First-principles data

At the DFT-LDA level, ScB3N4 [P-6m2] shows a volume of the unit cell of 79.64 Å³ and a number of formula units Z of 1.
At the r²SCAN level, AgCuInCl6 [C2] shows a volume of the unit cell of 418.0 Å³ and a number of atoms in the cell of 18.
According to r2SCAN+rVV10, MnI₂ (manganese iodide) [No. 164] has a volume of the unit cell of 100.1 Å³ and a number of formula units Z of 1.
According to r²SCAN, MgHfRhPd [No. 216] has a volume of the unit cell of 262.7 Å³, a number of atoms in the cell of 16 and a volume per atom of 16.42 Å³.
According to PET-OMat-S (machine-learned potential), CuHg₂GaS₄ [No. 82] has a volume of the unit cell (16 atoms) of 362.7 Å³ and a volume per atom of 22.67 Å³.
According to PW91, B2 HfPt [No. 221] has a volume of the unit cell of 37.06 Å³ and a number of formula units Z of 1.
According to GGA-PBEsol, rock-salt HfN [Fm-3m] (remark: doubtful) has a volume of the unit cell (Z = 4) of 91.55 Å³.
According to rev-vdW-DF2, Au₂Bi₂ZrO₄Se₂ [No. 139] has a volume of the unit cell (22 atoms) of 368.2 Å³.
At the r²SCAN level, LiYMn2S4 [P2/m] shows a volume of the unit cell (Z = 1) of 150.9 Å³.
At the r2SCAN+rVV10 level, RbRuBrF₅ [No. 11] shows a volume of the unit cell (16 atoms) of 294.2 Å³ and a volume per atom of 18.39 Å³.
At the GGA-PBE level, ZnInAlO4 [Imma] shows a volume of the unit cell of 322.1 Å³, a number of atoms in the cell of 28 and a volume per atom of 11.51 Å³.
According to EAM (force field), Mg₂ZrTi [No. 99] (remark: doubtful: it relaxed to a cell whose proportions differ from the given one's by over 8%) has a volume of the unit cell of 84.56 Å³ and a number of formula units Z of 1.
According to SevenNet-l3i5 (machine-learned potential), CaCoGa₄ [No. 51] has a volume of the unit cell (Z = 2) of 211.3 Å³ and a volume per atom of 17.61 Å³.
At the r2SCAN+U level, Mn₃Fe₂Sb(PO₄)₆ [No. 1] shows a volume of the unit cell of 443.9 Å³ and a number of formula units Z of 1.
At the ωB97X level, AgAlTe₂ (silver aluminum telluride) [No. 115] shows a volume of the unit cell of 124.9 Å³ and a number of atoms in the cell of 4.
At the r²SCAN level, HfMn₂Ga₅ [No. 139] shows a volume of the unit cell of 244.3 Å³ and a number of atoms in the cell of 16.
According to PW91, Ag₅LiF₆ [No. 164] has a volume of the unit cell (12 atoms) of 167.8 Å³.
According to PBEsol+D3(BJ), PCl3 [P63] has a volume of the unit cell of 206.8 Å³, a number of atoms in the cell of 8 and a volume per atom of 25.85 Å³.
According to GGA-PBEsol, ZnSi [No. 11] has a volume of the unit cell (Z = 2) of 69.61 Å³.
At the r²SCAN level, MnSbS2Cl [Pnma] (remark: not the ground state) shows a volume of the unit cell of 449.9 Å³ and a number of atoms in the cell of 20.
According to MACE-MPA-0 (machine-learned potential), CaAl₂O₄ (monocalcium aluminate) [No. 11] has a volume of the unit cell of 149.4 Å³ and a number of atoms in the cell of 14.
According to SevenNet-l3i5 (machine-learned potential), Sn₄S₅Se₃ [No. 8] has a volume of the unit cell of 623.1 Å³ and a number of formula units Z of 2.
At the r2SCAN+D3(BJ)-ATM level, Na2Li2CaBi2 [R-3m] shows a volume of the unit cell (hexagonal axes, Z = 3) of 544.0 Å³.
At the rev-vdW-DF2 level, Li2Mo2O5(SeO3)2 [Pmn21] shows a volume of the unit cell of 2670 Å³ and a number of atoms in the cell of 204.
At the HSE level, Zr2WTa3 [R-3m] shows a volume of the unit cell (hexagonal axes, Z = 3) of 355.4 Å³.
According to r²SCAN, Mg3Au2Ag2 [R-3m] has a volume of the unit cell (hexagonal axes) of 372.0 Å³ and a number of atoms in the cell of 21.
According to HSE, H3PO4 [P21/c] has a volume of the unit cell of 353.3 Å³, a number of atoms in the cell of 32 and a volume per atom of 11.04 Å³.
According to revPBE+D3, cubic Laves phase ZrFe₂ has a volume of the unit cell (24 atoms) of 334.1 Å³ and a volume per atom of 13.92 Å³.
At the SevenNet-0 (machine-learned potential) level, ScVMnOs [No. 216] shows a volume of the unit cell of 236.6 Å³ and a number of formula units Z of 4.
At the rev-vdW-DF2 level, TiSe₃ (titanium triselenide) [No. 11] shows a volume of the unit cell (Z = 2) of 169.8 Å³.
At the r2SCAN+U+rVV10 level, Bi₃NiO₆ [No. 2] shows a volume of the unit cell (Z = 6) of 883.8 Å³.
According to r2SCAN+rVV10, C₁₂H₁₆O₃ [No. 4] has a volume of the unit cell (Z = 2) of 509.0 Å³ and a volume per atom of 8.210 Å³.